Calculated properties

ErZn12/ZnO(10-10) metal-semiconductor junction | r2SCAN with HSE06 band edges (remark: this method failed its lab check; 4f levels left out) | hole barrier height 2.65 eV
LuSe5 [Cmcm], +3% biaxial strain in the (010) plane, other dimensions held | r2SCAN+D3(BJ) | average distance from each atom to its closest neighbor 2.634 Å | shortest Se–X distance (X in the first shell) 2.399 Å | d_max from Se to its first coordination shell 3.029 Å
Ba2 Li1 N1 S1 [P4/mmm] | PET-OMat-S (machine-learned potential) | minimum optical phonon frequency ω_min at the Γ point (imaginary modes negative) -28.30 cm-1
Cd3 S1 Se2 [Cc] | r2SCAN and r2SCAN+rVV10 | electronic dielectric constant 6.17 | ionic permittivity 3.41 | optical refractive index 2.48 | birefringence magnitude 0.003 | reflectance in the transparent region below the gap 0.182 | optical polarizability 24.7 Å³ per formula unit
MgPtGa3 [I4mm] | r²SCAN | bulk modulus B_0 88 GPa
Na4KH5 [R-3m] | PBEsol | elastic stiffness coefficient c13 8.89 GPa | elastic stiffness coefficient c33 48.33 GPa | elastic stiffness coefficient c44 17.35 GPa | ν_H 0.187 | polycrystalline P-wave velocity 5.419 km/s | transverse elastic wave velocity in the polycrystal 3.363 km/s
AgSnF5 [C2/c] | r²SCAN | principal EFG component V_zz at the Ag site 5.31 ×10²¹ V/m² | asymmetry parameter η of the Ag EFG tensor 0.67 | principal EFG component V_zz at the Sn site 19.4 ×10²¹ V/m² | asymmetry parameter η of the Sn EFG tensor 0.16
Ba2 N1 O3 U1 [Immm] | r2SCAN shifted to the HSE06 gap | a-axis refractive index at 589 nm 2.27 | index of refraction for b-polarized light (589 nm) 2.05 | refractive index n_c at 589 nm 2.10
silver cyanide (AgCN) [R3m] | HSE06 | electronic dielectric constant 3.35 | optical refractive index 1.83 | birefringence magnitude 0.329 | reflectance in the transparent region below the gap 0.086 | optical polarizability 5.27 Å³ per formula unit [measured: refractive index 1.94 (at 589 nm, along c, 298 K)]
C4H8K2N4NiO10 (011) [P2_1/c], 2 H termination above H, from the bulk band edges | HSE06 | CBM depth below vacuum 1.5 eV
wurtzite gallium phosphide, at 300 kelvin | r²SCAN | κ_L,a 110 W m-1 K-1 | κ_lat (b axis) 110 W m-1 K-1 | κ_L along c 100 W m-1 K-1 [measured: GaP (F-43m): thermal conductivity 110 W/(m K) (300 K), thermal conductivity 1.09 W/(cm K) (290 K, transient method)]
Nb3Rh2Pd [P4/mmm] | r²SCAN | hyperbolic bandwidth 0.00 eV | mean imaginary dielectric constant ε₂ due to interband transitions at wavelengths of 800 to 2500 nm 42